First-principles data

Within MACE-MPA-0 (machine-learned potential), GdNi3B (Pm-3m, #221) is found to have a frequency of the lowest Γ-point optical mode (negative values denote imaginary frequencies) of -75.42 1/cm.